Compound; Space group; System; Theory; Remark; ΔH_f (E_F = E_VBM + E_g/2) [eV]
CuInSSe; Cc, #9; S(Se), in the growth environment that most promotes this defect; r2SCAN with HSE06 band edges; -; 0.05
CsCa(N3)3·H2O; P-1, #2; Vac(N), 2i site at (0.04, 0.82, 0.45), in equilibrium with the host's decomposition products; r2SCAN with HSE06 band edges; -; -0.21
ordered Ga0.25Al0.75N; Cm, #8; Ga(Al), 2a site (0.75, 0, 0.08), most favorable growth conditions for the defect; r2SCAN with HSE06 band edges; -; 0.07
ordered ZnTe0.25Se0.75; P-43m, #215; H(i), in the growth environment that most promotes this defect; r2SCAN+rVV10 with HSE06 band edges; -; 1.99
beta-N4Si3; P63/m, #176; Ta(i), in the growth environment that most promotes this defect; r2SCAN with HSE06 band edges; -; 6.76
CdCs2Se8Sn3; P212121, #19; N(Se), 4a site (0.02, 0.11, 0.74), most favorable growth conditions for the defect; r2SCAN+rVV10 with HSE06 band edges; further charges may be stable; 3.46
InGa7As8; F-43m; Mg on In's site, in the growth that favours it most; r2SCAN with HSE06 band edges; -; 0.37
BeLiP; P4/nmm, #129; Cu(Be), in the growth environment that most promotes this defect; r2SCAN with HSE06 band edges; -; -0.04